{"compound": "CaIrSn5", "space_group": "P4/mmm, No. 123", "method": "r2SCAN", "interband part of Im ε(ω) at a photon energy of 0.5 eV": 71, "interband part of Im ε(ω) at a photon energy of 0.75 eV": 58, "interband part of Im ε(ω) at a photon energy of 1 eV": 47, "interband part of Im ε(ω) at a photon energy of 1.25 eV": 35, "interband part of Im ε(ω) at a photon energy of 1.5 eV": 30, "interband part of Im ε(ω) at a photon energy of 2 eV": 27}
{"compound": "Nb5W4", "space_group": "I4/mmm, No. 139", "method": "r2SCAN", "interband part of Im ε(ω) at a photon energy of 0.5 eV": 82, "interband part of Im ε(ω) at a photon energy of 0.75 eV": 47, "interband part of Im ε(ω) at a photon energy of 1 eV": 37, "interband part of Im ε(ω) at a photon energy of 1.25 eV": 27, "interband part of Im ε(ω) at a photon energy of 1.5 eV": 24, "interband part of Im ε(ω) at a photon energy of 2 eV": 24}
{"compound": "YMgRh2", "space_group": "P4/mmm", "method": "r2SCAN", "interband part of Im ε(ω) at a photon energy of 0.5 eV": 32, "interband part of Im ε(ω) at a photon energy of 0.75 eV": 26, "interband part of Im ε(ω) at a photon energy of 1 eV": 21, "interband part of Im ε(ω) at a photon energy of 1.25 eV": 24, "interband part of Im ε(ω) at a photon energy of 1.5 eV": 27, "interband part of Im ε(ω) at a photon energy of 2 eV": 18}
{"compound": "InZr5S8", "space_group": "C2/m, No. 12", "method": "r2SCAN", "interband part of Im ε(ω) at a photon energy of 0.5 eV": 38, "interband part of Im ε(ω) at a photon energy of 0.75 eV": 27, "interband part of Im ε(ω) at a photon energy of 1 eV": 20, "interband part of Im ε(ω) at a photon energy of 1.25 eV": 14, "interband part of Im ε(ω) at a photon energy of 1.5 eV": 7.7, "interband part of Im ε(ω) at a photon energy of 2 eV": 3.8}